Computed values

In2MoTeO8 in Cmmm by DFT-r2SCAN => calculated band gap with spin-orbit coupling 0.00 eV